First-principles data

Sc4La (I4/m); PET-MAD-S 1.6 (machine-learned potential); lowest ω_opt(Γ) (< 0 if imaginary) 71.55 1/cm
yttrium niobate (No. 216); SevenNet-0+D3(BJ) (machine-learned potential); lowest ω_opt(Γ) (< 0 if imaginary) -63.13 1/cm
Mg2SiGe2 (No. 160); PET-OMAD-S (machine-learned potential); lowest ω_opt(Γ) (< 0 if imaginary) -75.23 1/cm
A15 V3Pt (No. 223); hybrid DFT (HSE06); lowest ω_opt(Γ) (< 0 if imaginary) 118.6 1/cm
Sb2GaN2As (No. 156); DFT (r2SCAN); lowest ω_opt(Γ) (< 0 if imaginary) 71.44 1/cm
intermetallic TaRhCo (No. 194), (0001) biaxial strain, ε = -1.5%; MACE-MPA-0 (machine-learned potential); lowest ω_opt(Γ) (< 0 if imaginary) 89.95 1/cm
Al4NAs2Sb (No. 121), under an applied pressure of 0.5 GPa; DFT (r2SCAN); lowest ω_opt(Γ) (< 0 if imaginary) 108.5 1/cm; ⟨ε_∞⟩ 9.490; directionally averaged long-wavelength refractive index 3.081
TaRuNiAl (F-43m); DFT (r2SCAN); lowest ω_opt(Γ) (< 0 if imaginary) 149.9 1/cm
HgBiOTe (No. 67), under an applied pressure of 1.5 GPa; DFT (r2SCAN); lowest ω_opt(Γ) (< 0 if imaginary) -61.93 1/cm
tantalum tungsten molybdenum arsenide (TaW2MoAs4) (No. 38); DFT-PBEsol; lowest ω_opt(Γ) (< 0 if imaginary) 75.61 1/cm; EPC constant λ 0.277; conduction-electron mean free path at 300 K 7.587 nm
barium orthogermanate (No. 139), +2% [001] uniaxial strain; hybrid DFT (HSE06); lowest ω_opt(Γ) (< 0 if imaginary) 100.3 1/cm
intermetallic CaFe2Al3 (No. 123); hybrid DFT (HSE06); lowest ω_opt(Γ) (< 0 if imaginary) 107.0 1/cm
cadmium metatantalate (No. 12); PET-OMAD-S (machine-learned potential); lowest ω_opt(Γ) (< 0 if imaginary) 80.87 1/cm; lattice thermal conductivity at 300 K, averaged over x, y and z 4.080 W/m·K; lattice thermal conductivity (κ_xx + κ_yy + κ_zz)/3 at 300 K with one isotope per element 4.091 W/m·K
intermetallic Ca4AuCu (No. 97), +2% biaxial strain in (001), no Poisson relaxation; DFT (r2SCAN); lowest ω_opt(Γ) (< 0 if imaginary) -45.60 1/cm
intermetallic Ni2Cu7 (No. 71); DFT-PBEsol; lowest ω_opt(Γ) (< 0 if imaginary) 58.12 1/cm
intermetallic Lu4ScTl5 (No. 123); PET-OMat-S (machine-learned potential) (remark: doubtful: it relaxed to a cell whose proportions differ from the given one's by over 8%); lowest ω_opt(Γ) (< 0 if imaginary) 24.86 1/cm
yttrium tungsten oxide (Y6WO12) (No. 148), +2.4% [0001] uniaxial strain, lateral dimensions fixed; hybrid DFT (HSE06); lowest ω_opt(Γ) (< 0 if imaginary) 108.6 1/cm
BaRh3B2 (P6/mmm), +1% biaxial strain in the (0001) plane; SevenNet-0 (machine-learned potential); lowest ω_opt(Γ) (< 0 if imaginary) 62.30 1/cm
ruthenium diselenide (No. 136); hybrid DFT (HSE06); lowest ω_opt(Γ) (< 0 if imaginary) -55.77 1/cm
CuAsS (No. 31); DFT-PBEsol; lowest ω_opt(Γ) (< 0 if imaginary) 77.64 1/cm; EPC constant λ 0.558; conduction-electron mean free path at 300 K 5.154 nm
Mg2Zn2SeTe3 (No. 8); MACE-MPA-0 (machine-learned potential); lowest ω_opt(Γ) (< 0 if imaginary) 41.21 1/cm
intermetallic Sc2HfAu (No. 123); DFT-PBEsol; lowest ω_opt(Γ) (< 0 if imaginary) 81.18 1/cm
H4GeNCl3 (No. 146), under an applied pressure of 0.5 GPa; PBEsol+D3(BJ); lowest ω_opt(Γ) (< 0 if imaginary) 58.53 1/cm
Cs2GeP2 (No. 72); PET-MAD-S 1.6 (machine-learned potential); lowest ω_opt(Γ) (< 0 if imaginary) 40.26 1/cm
intermetallic MgYZn2Al (No. 119), using the MgYZn2In cell parameters; hybrid DFT (HSE06); lowest ω_opt(Γ) (< 0 if imaginary) 88.52 1/cm
In3AlNP3 (Cm), +3.6% shear strain between [001] and [010]; MACE-MPA-0 (machine-learned potential); lowest ω_opt(Γ) (< 0 if imaginary) 57.62 1/cm
zirconium telluride (Zr2Te) (No. 164); SevenNet-l3i5 (machine-learned potential); lowest ω_opt(Γ) (< 0 if imaginary) 102.3 1/cm
vacancy-ordered double perovskite Cs2RuBr6; DFT-PBEsol; lowest ω_opt(Γ) (< 0 if imaginary) 43.94 1/cm